Calculations on Al3Co6CrV2 [Immm, #71] with DFT-PBEsol yield a magnetization M of 0.58 Bohr magnetons per atom.